Simulation summary

BaIr2Ga5 [Immm] by r2SCAN → longest distance from Ba to its first shell of neighbours 4.285 Å